Computed values

## Pd8SiBi2 (#12)
r²SCAN results
Pd–Si nearest-neighbor distance: 2.32 Å
Pd–Bi nearest-neighbor distance: 2.77 Å